Simulation summary

Compound	Symmetry	Case	Functional	Result
CuRuZr4	Cmmm	biaxially strained by +1% in the (100) plane, cell otherwise fixed	HSE06 hybrid DFT	lowest zone-centre optic mode frequency (negative when imaginary) 103.9 cm^-1
Al6Ni4NbTa	I4/mmm	-	r2SCAN meta-GGA	lowest zone-centre optic mode frequency (negative when imaginary) 116.5 cm^-1
CoRu7	Fm-3m	-	SOGGA	lowest zone-centre optic mode frequency (negative when imaginary) 118.7 cm^-1
CuAl2-type FeGe2	-	-	SevenNet-0 (machine-learned potential)	lowest zone-centre optic mode frequency (negative when imaginary) -57.77 cm^-1
Ga3AgLa2	Cm	-	DFT (PBEsol)	lowest zone-centre optic mode frequency (negative when imaginary) 61.04 cm^-1; λe-ph 0.308; conduction-electron mean free path at 300 K 6.997 nm
Sc3CoAl3Ge2	P-62m	+1.5% biaxial strain in the (10-10) plane	DFT (PBEsol)	lowest zone-centre optic mode frequency (negative when imaginary) 163.9 cm^-1
SnPb3STe3	R3m	under uniaxial strain of -1% in the [0001] direction	HSE06 hybrid DFT	lowest zone-centre optic mode frequency (negative when imaginary) -25.84 cm^-1
Al2TiHf	P4/mmm	-	SevenNet-0 (machine-learned potential)	lowest zone-centre optic mode frequency (negative when imaginary) 143.7 cm^-1
MoZrTa2P4	Pmm2	-	DFT (PBEsol)	lowest zone-centre optic mode frequency (negative when imaginary) 108.9 cm^-1
ZnMnLa6N2	I4/mmm	ε_biax = -1.2% in the (110) plane	MACE-MPA-0 (machine-learned potential)	lowest zone-centre optic mode frequency (negative when imaginary) 40.73 cm^-1
Sc2Ti6O	P-3m1	-	HSE06 hybrid DFT	lowest zone-centre optic mode frequency (negative when imaginary) 143.0 cm^-1
NbHfSi4C6	Cm	-	r2SCAN meta-GGA	lowest zone-centre optic mode frequency (negative when imaginary) 118.6 cm^-1